Q: What does DFT-r2SCAN give for Y2Fe2Ir3B4 (Fmmm)?
A: The electron occupation of the 2p subshell per boron atom is 2.6 and the centroid of the occupied B 2p PDOS (EF = 0) is -4.47 eV.

Q: What does DFT-r2SCAN give for In3Rh2Y2 (C2/m, no. 12)?
A: The electron occupation of the 4d subshell per yttrium atom is 1.9, the centroid of the occupied Y 4d PDOS (EF = 0) is -2.37 eV, the electron occupation of the 4d subshell per rhodium atom is 8.4, the centroid of the occupied Rh 4d PDOS (EF = 0) is -2.41 eV, the electron occupation of the 5s subshell per indium atom is 1.1 and the centroid of the occupied In 5s PDOS (EF = 0) is -6.22 eV.

Task: estimate the r2SCAN+rVV10 result for HfInNiTe3 (P21/m, no. 11).
Answer: electron occupation of the 3d subshell per nickel atom 8.9, centroid of the occupied Ni 3d PDOS (EF = 0) -1.59 eV, electron occupation of the 5s subshell per indium atom 1.8, centroid of the occupied In 5s PDOS (EF = 0) -3.94 eV, electron occupation of the 5p subshell per indium atom 1.2 and electron occupation of the 5d subshell per hafnium atom 3.0

Q: What does DFT-r2SCAN give for Ag2Ca3Zn9 (Immm, no. 71)?
A: The electron occupation of the 4d subshell per silver atom is 9.9, the centroid of the occupied Ag 4d PDOS (EF = 0) is -5.14 eV, the electron occupation of the 3d subshell per zinc atom is 10 and the centroid of the occupied Zn 3d PDOS (EF = 0) is -7.48 eV.

Task: estimate the DFT-r2SCAN result for Al4CePu (F-43m, no. 216).
Answer: electron occupation of the 5f subshell per plutonium atom 5.5, centroid of the occupied Pu 5f PDOS (EF = 0) -0.88 eV, electron occupation of the 3p subshell per aluminum atom 2.0 and centroid of the occupied Al 3p PDOS (EF = 0) -2.97 eV

Q: What does r2SCAN+rVV10 give for Au2Bi4Pd (C2/m, no. 12)?
A: The electron occupation of the 4d subshell per palladium atom is 9.3, the centroid of the occupied Pd 4d PDOS (EF = 0) is -3.24 eV, the electron occupation of the 5d subshell per gold atom is 9.6, the centroid of the occupied Au 5d PDOS (EF = 0) is -4.96 eV, the electron occupation of the 6s subshell per bismuth atom is 1.9 and the centroid of the occupied Bi 6s PDOS (EF = 0) is -11.00 eV.

Q: What does r2SCAN+U give for C2Fe2LiNa5O14P2 (Pm, no. 6)?
A: The electron occupation of the 2p subshell per oxygen atom is 5.0 and the band center ε_2p − E_VBM of occupied O states is -4.47 eV.

Q: What does DFT-r2SCAN give for Al6CrFe5 (Cmmm, no. 65)?
A: The electron occupation of the 3d subshell per chromium atom is 5.3, the centroid of the occupied Cr 3d PDOS (EF = 0) is -1.80 eV, the electron occupation of the 3d subshell per iron atom is 6.8, the centroid of the occupied Fe 3d PDOS (EF = 0) is -2.74 eV, the electron occupation of the 3p subshell per aluminum atom is 2.5 and the centroid of the occupied Al 3p PDOS (EF = 0) is -4.06 eV.

Task: estimate the r2SCAN+U result for ScTaV2O6 (R3).
Answer: electron occupation of the 2p subshell per oxygen atom 5.0 and band center ε_2p − E_VBM of occupied O states -5.22 eV

Task: estimate the DFT-r2SCAN result for Ba2O2Se2Sn (I4/mmm, no. 139).
Answer: electron occupation of the 2p subshell per oxygen atom 5.2, band center ε_2p − E_VBM of occupied O states -2.39 eV, electron occupation of the 4p subshell per selenium atom 5.1 and band center ε_4p − E_VBM of occupied Se states -1.25 eV

Q: What does DFT-r2SCAN give for Al4O15Sc2Sr6 (C2, no. 5)?
A: The electron occupation of the 3d subshell per scandium atom is 1.2, the band center ε_3d − E_VBM of occupied Sc states is -2.32 eV, the electron occupation of the 3p subshell per aluminum atom is 0.7, the band center ε_3p − E_VBM of occupied Al states is -2.57 eV, the electron occupation of the 2p subshell per oxygen atom is 5.2 and the band center ε_2p − E_VBM of occupied O states is -1.60 eV.

Task: estimate the DFT-r2SCAN result for IrLa3O7 (Cmcm, no. 63).
Answer: electron occupation of the 5d subshell per lanthanum atom 1.1, band center ε_5d − E_VBM of occupied La states -3.34 eV, electron occupation of the 4f subshell per lanthanum atom 0.2, band center ε_4f − E_VBM of occupied La states -2.35 eV, electron occupation of the 5d subshell per iridium atom 6.3 and band center ε_5d − E_VBM of occupied Ir states -4.33 eV

Q: What does r2SCAN+U give for Cr2O11Ti4 (P-1, no. 2)?
A: The electron occupation of the 3d subshell per chromium atom is 4.1, the band center ε_3d − E_VBM of occupied Cr states is -2.54 eV, the electron occupation of the 3d subshell per titanium atom is 1.8, the band center ε_3d − E_VBM of occupied Ti states is -4.47 eV, the electron occupation of the 2p subshell per oxygen atom is 4.9 and the band center ε_2p − E_VBM of occupied O states is -3.72 eV.

Task: estimate the r2SCAN+rVV10 result for C19H7BF10O (P-1, no. 2).
Answer: electron occupation of the 2p subshell per carbon atom 2.6, band center ε_2p − E_VBM of occupied C states -5.07 eV, electron occupation of the 1s subshell per hydrogen atom 0.7, band center ε_1s − E_VBM of occupied H states -5.09 eV, electron occupation of the 2p subshell per boron atom 1.5 and band center ε_2p − E_VBM of occupied B states -4.86 eV

Q: What does DFT-r2SCAN give for PdRh2Y2 (P4/mbm, no. 127)?
A: The electron occupation of the 4d subshell per yttrium atom is 1.9, the centroid of the occupied Y 4d PDOS (EF = 0) is -2.54 eV, the electron occupation of the 4d subshell per rhodium atom is 8.5, the centroid of the occupied Rh 4d PDOS (EF = 0) is -2.30 eV, the electron occupation of the 4d subshell per palladium atom is 9.3 and the centroid of the occupied Pd 4d PDOS (EF = 0) is -2.63 eV.

Q: What does DFT-r2SCAN give for InSc5Zn4 (P4/mmm, no. 123)?
A: The electron occupation of the 5p subshell per indium atom is 2.6 and the centroid of the occupied In 5p PDOS (EF = 0) is -2.53 eV.

Q: What does r2SCAN+U give for FeSO4·2H2O (Pccn, no. 56)?
A: The electron occupation of the 3d subshell per iron atom is 6.2, the band center ε_3d − E_VBM of occupied Fe states is -3.09 eV, the electron occupation of the 1s subshell per hydrogen atom is 0.3, the band center ε_1s − E_VBM of occupied H states is -8.75 eV, the electron occupation of the 3p subshell per sulfur atom is 1.2 and the band center ε_3p − E_VBM of occupied S states is -7.82 eV.

Task: estimate the r2SCAN+rVV10 result for Ge2IrRhSr2 (Ibam, no. 72).
Answer: electron occupation of the 4p subshell per germanium atom 3.2 and centroid of the occupied Ge 4p PDOS (EF = 0) -3.21 eV

Task: estimate the DFT-r2SCAN result for HfInMgZr (P4/nmm, no. 129).
Answer: electron occupation of the 5p subshell per indium atom 2.8 and centroid of the occupied In 5p PDOS (EF = 0) -2.65 eV

Q: What does r2SCAN+rVV10 give for C32H22CuF2N6S4 (C2/m, no. 12)?
A: The electron occupation of the 1s subshell per hydrogen atom is 0.6, the band center ε_1s − E_VBM of occupied H states is -7.08 eV, the electron occupation of the 3p subshell per sulfur atom is 4.4, the band center ε_3p − E_VBM of occupied S states is -2.98 eV, the electron occupation of the 2p subshell per fluorine atom is 5.1 and the band center ε_2p − E_VBM of occupied F states is -7.17 eV.

Q: What does DFT-r2SCAN give for Ag3Au12Ni (P4/mmm, no. 123)?
A: The electron occupation of the 3d subshell per nickel atom is 9.0, the centroid of the occupied Ni 3d PDOS (EF = 0) is -0.88 eV, the electron occupation of the 4d subshell per silver atom is 9.9, the centroid of the occupied Ag 4d PDOS (EF = 0) is -4.56 eV, the electron occupation of the 5d subshell per gold atom is 9.8 and the centroid of the occupied Au 5d PDOS (EF = 0) is -4.34 eV.

Q: What does DFT-r2SCAN give for LaNiPdSn2 (P4/nmm, no. 129)?
A: The electron occupation of the 4d subshell per palladium atom is 9.3, the centroid of the occupied Pd 4d PDOS (EF = 0) is -3.49 eV, the electron occupation of the 5s subshell per tin atom is 1.4, the centroid of the occupied Sn 5s PDOS (EF = 0) is -7.72 eV, the electron occupation of the 5p subshell per tin atom is 2.8 and the centroid of the occupied Sn 5p PDOS (EF = 0) is -2.90 eV.

Task: estimate the DFT-r2SCAN result for Ge3La2Rh4 (Cmce, no. 64).
Answer: electron occupation of the 5d subshell per lanthanum atom 2.2, centroid of the occupied La 5d PDOS (EF = 0) -3.01 eV, electron occupation of the 4f subshell per lanthanum atom 0.2, centroid of the occupied La 4f PDOS (EF = 0) -2.15 eV, electron occupation of the 4d subshell per rhodium atom 8.3 and centroid of the occupied Rh 4d PDOS (EF = 0) -2.75 eV

Q: What does DFT-r2SCAN give for AuNa3O2 (P42/mnm, no. 136)?
A: The electron occupation of the 5d subshell per gold atom is 9.4, the band center ε_5d − E_VBM of occupied Au states is -3.24 eV, the electron occupation of the 2p subshell per oxygen atom is 5.2 and the band center ε_2p − E_VBM of occupied O states is -2.02 eV.

Q: What does DFT-r2SCAN give for Ba3LaO9Sn2 (P-3m1, no. 164)?
A: The electron occupation of the 5s subshell per tin atom is 0.6, the centroid of the occupied Sn 5s PDOS (EF = 0) is -5.89 eV, the electron occupation of the 5p subshell per tin atom is 0.9, the centroid of the occupied Sn 5p PDOS (EF = 0) is -3.25 eV, the electron occupation of the 2p subshell per oxygen atom is 5.0 and the centroid of the occupied O 2p PDOS (EF = 0) is -1.46 eV.

Q: What does r2SCAN+rVV10 give for C11H11Cl4N3OPd (P-1, no. 2)?
A: The electron occupation of the 2p subshell per nitrogen atom is 3.2, the band center ε_2p − E_VBM of occupied N states is -6.74 eV, the electron occupation of the 1s subshell per hydrogen atom is 0.6, the band center ε_1s − E_VBM of occupied H states is -6.86 eV, the electron occupation of the 3p subshell per chlorine atom is 5.5 and the band center ε_3p − E_VBM of occupied Cl states is -2.01 eV.

Q: What does r2SCAN+U give for As4Fe3O16Zn3 (P21/c, no. 14)?
A: The electron occupation of the 3d subshell per zinc atom is 9.9, the band center ε_3d − E_VBM of occupied Zn states is -5.57 eV, the electron occupation of the 3d subshell per iron atom is 6.1, the band center ε_3d − E_VBM of occupied Fe states is -3.58 eV, the electron occupation of the 4s subshell per arsenic atom is 0.5 and the band center ε_4s − E_VBM of occupied As states is -10.28 eV.

Task: estimate the DFT-r2SCAN result for Tl2BaRuF8 (P2/m).
Answer: electron occupation of the 4d subshell per ruthenium atom 5.6, band center ε_4d − E_VBM of occupied Ru states -3.80 eV, electron occupation of the 2p subshell per fluorine atom 5.6 and band center ε_2p − E_VBM of occupied F states -4.27 eV

Task: estimate the DFT-r2SCAN result for CaCu5In (I-4m2, no. 119).
Answer: electron occupation of the 3d subshell per copper atom 9.8, centroid of the occupied Cu 3d PDOS (EF = 0) -3.02 eV, electron occupation of the 5s subshell per indium atom 1.4, centroid of the occupied In 5s PDOS (EF = 0) -6.50 eV, electron occupation of the 5p subshell per indium atom 3.0 and centroid of the occupied In 5p PDOS (EF = 0) -3.44 eV

Task: estimate the DFT-r2SCAN result for huntite-type B4Ga3GdO12.
Answer: electron occupation of the 4p subshell per gallium atom 0.8, band center ε_4p − E_VBM of occupied Ga states -4.49 eV, electron occupation of the 2p subshell per boron atom 1.0, band center ε_2p − E_VBM of occupied B states -4.56 eV, electron occupation of the 2p subshell per oxygen atom 4.9 and band center ε_2p − E_VBM of occupied O states -2.90 eV

Q: What does DFT-r2SCAN give for TiV6W5 (Immm)?
A: The electron occupation of the 3d subshell per titanium atom is 2.9, the centroid of the occupied Ti 3d PDOS (EF = 0) is -1.47 eV, the electron occupation of the 3d subshell per vanadium atom is 3.9, the centroid of the occupied V 3d PDOS (EF = 0) is -1.56 eV, the electron occupation of the 5d subshell per tungsten atom is 5.1 and the centroid of the occupied W 5d PDOS (EF = 0) is -2.16 eV.

Task: estimate the DFT-r2SCAN result for La2Cu5Zn (Cmcm).
Answer: electron occupation of the 5d subshell per lanthanum atom 2.6, centroid of the occupied La 5d PDOS (EF = 0) -2.37 eV, electron occupation of the 4f subshell per lanthanum atom 0.2, centroid of the occupied La 4f PDOS (EF = 0) -1.86 eV, electron occupation of the 3d subshell per copper atom 9.7 and centroid of the occupied Cu 3d PDOS (EF = 0) -3.11 eV